Simulation summary

r2SCAN+rVV10 run on Fm-3m Au(111) on I4/mcm TlInSe2(110) finished: shortest distance across = 2.79 Å, interface dipole = 1.20 eV
r2SCAN+rVV10 run on CuSbS2(001) deposited on SrS(100) finished: work of separation = 0.602 J/m², shortest distance across = 2.26 Å, interface dipole = 0.851 eV
DFT-HSE06 run on hexagonal lanthanum oxide, Al_La–O_i center (remark: the host may rearrange around Al_La–O_i(+2); the host may rearrange around O_i(+2)) finished: binding energy (positive if they attract) (Al_La(0) + O_i(+2) → Al_La–O_i(+2)) = 0.47 eV
r2SCAN+D3 run on a-Se0.72Sb0.14Si0.14 (remark: a learned potential made the glass) finished: formation energy = -0.209 eV/atom
r2SCAN+rVV10 run on CsCl-type cesium iodide (Pm-3m) finished: nearest neighbours (Cs–I) = 3.93 Å
r2SCAN+rVV10 run on GeS3Se (Pna21) finished: volume = 25.5 Å³/atom
DFT-r2SCAN run on CoGeMo (Pnma) finished: site moments (Mo) = 0.31 μB, site moments (Co) = 0.72 μB
r2SCAN+rVV10 shifted to the HSE06 gap run on Mg2SiTe4 (Pnma) finished: refractive index at long wavelengths = 2.75, electronic permittivity = 7.54, refractive index at 589 nm = 3.07, birefringence at long wavelengths = 0.147, birefringence at 589 nm = 0.182, onset of direct absorption at 1 per μm = 2.35 eV
DFT-r2SCAN run on Sn4Y (Imma) finished: states at the Fermi level = 0.41 per eV per atom
r2SCAN + spin-orbit coupling run on In2MgN2 (R-3m) finished: valence spin splitting = 0.00 meV, valence spin splitting coefficient α = 0.00 eV Å, conduction spin splitting = 0.00 meV, conduction spin splitting coefficient α = 0.00 eV Å
DFT-r2SCAN run on CO2Ti4 (Cmmm), (110) facet finished: surface energy = 1.96 J/m2
r2SCAN with HSE06 band edges run on film of Be on BAs(110) (remark: this method failed a lab check: a barrier's change between two contacts on one III–V crystal; this method failed a lab check: a barrier's change between two nitrides or other such compounds on Si or Ge) finished: electron barrier = 1.24 eV, hole barrier = 0.524 eV
DFT-PBEsol run on beta-MoGe2 (I4/mmm), -1.2% uniaxial strain along [100] finished: lowest optical phonon at the zone centre (negative if imaginary) = 194.4 cm⁻¹
r2SCAN+rVV10 run on CdI2-type hafnium disulfide finished: quadrupole coupling size (S) = 0.699 MHz, highest NQR line (S) = 0.349 MHz
r2SCAN+rVV10 run on C3H6N2O4 (P21/c) finished: elastic constant (C44) = 3.8 GPa, elastic constant (C55) = 10.8 GPa, elastic constant (C66) = 5.3 GPa, elastic constant (C15) = 1.8 GPa, elastic constant (C25) = 0.3 GPa, elastic constant (C35) = -7.2 GPa
r2SCAN+rVV10 run on C15H12CoN6O3 (P-1) finished: mean Bader basin volume (Co) = 8.9 Å³, mean Bader basin volume (C) = 9.9 Å³, mean Bader basin volume (O) = 14.2 Å³, mean Bader basin volume (N) = 19.8 Å³, mean Bader basin volume (H) = 5.8 Å³
DFT-r2SCAN run on CuRhSnZr (F-43m) finished: wavelength (dip in reflectance) = 410 nm, reflectance (dip in reflectance) = 42 %
r2SCAN+rVV10 run on Cd2Hg2MgSe5 (I-4m2) finished: electron density of states mass = 0.075 m_e, effective density of conduction states at 300 K = 5.2e+17 per cm³, distance to the next conduction band = 2.02 eV, hole mass = 0.80 m_e, hole density of states mass = 1.8 m_e, effective density of valence states at 300 K = 5.9e+19 per cm³
r2SCAN+rVV10 run on SbTeY (Pnma) finished: distance to the next valence band = 0.00 eV
DFT-r2SCAN run on Fe3Al8 (C2/c) (remark: metallic, and in good metals electrons carry most of the heat) finished: bulk over shear modulus = 1.22, longitudinal sound speed = 7.47 km/s, transverse sound speed = 4.68 km/s, mean sound speed = 5.15 km/s, Debye temperature = 643 K, minimum lattice thermal conductivity = 1.6 W/(m K)
r2SCAN+rVV10 run on C4H7LiO6 (P21/c) finished: energy above hull = 116 meV/atom, cohesive energy = 4.63 eV/atom, density = 1.69 g/cm³
DFT-HSE06 run on FePt5 (Cmmm) finished: lowest optical phonon at the zone centre (negative if imaginary) = 96.89 cm⁻¹
HISS run on GdAg2In (P4/mmm), P4/mmm order with 33% unlike pairs (remark: doubtful: it includes the strain energy of another functional's geometry) finished: energy relative to the Fm-3m order = 220.6 meV/atom
r2SCAN+rVV10 run on AcBaNO (Pca21) finished: electrons per atom (filled shells, O 2p) = 5.1, band centre from the valence band top (filled shells, O 2p) = -2.90 eV, electrons per atom (filled shells, N 2p) = 4.0, band centre from the valence band top (filled shells, N 2p) = -1.17 eV
r2SCAN+rVV10 run on C7H7ClCuN (P21/c) finished: field gradient Vzz (N) = -5.90 ×10²¹ V/m², field gradient's asymmetry (N) = 0.06, quadrupole coupling size (N) = 2.92 MHz, highest NQR line (N) = 2.23 MHz, field gradient Vzz (Cu) = -3.08 ×10²¹ V/m², field gradient's asymmetry (Cu) = 0.48
MACE-MPA-0 (machine-learned potential) run on Au2Ta (I4/mmm) finished: lowest optical phonon at the zone centre (negative if imaginary) = 103.5 cm⁻¹
DFT-r2SCAN run on Cd2BeO3 (Cmc21), at 600 K finished: lattice thermal conductivity = 2.8 W/(m K), isotopically pure lattice thermal conductivity = 2.8 W/(m K), lattice thermal conductivity in 100 nm grains = 2.2 W/(m K), lattice thermal diffusivity = 0.89 mm²/s, isochoric heat capacity = 3.17 MJ/(m³ K), heat capacity weighted anharmonic linewidth percent of frequency = 6.0
DFT-r2SCAN run on Lu2Hf2O7 (C2/m) finished: energy above hull = 129 meV/atom, cohesive energy = 7.47 eV/atom, density = 7.92 g/cm³, formation energy with spin-orbit coupling = -3.714 eV/atom; vs experiment: Lu2Hf2O7 (disordered fluorite, Fm-3m): density = 9.4 g/cm³ (approximate value)
DFT-r2SCAN run on Sr4Rh2Ag (Cm) finished: calculated band gap = 0.00 eV
DFT-r2SCAN run on Al2Cu4FeZn (P4/mmm) finished: states at the Fermi level per eV per atom of its element (Fe 3d) = 0.46, states at the Fermi level per eV per atom of its element (Cu 3d) = 0.063, states at the Fermi level per eV per atom of its element (Zn 3d) = 0.007, states at the Fermi level per eV per atom of its element (Al 3p) = 0.26
DFT-r2SCAN run on EuGa4 (I4/mmm) finished: nearest neighbours (Ga–Ga) = 2.46 Å, nearest neighbours (Eu–Ga) = 3.33 Å
DFT-PBEsol run on CN4Si2 (Aea2), [001]–[100] shear strain: +2.25% finished: energy relative to the unstrained cell = 1.692 meV/atom, shear stress = 1.805 GPa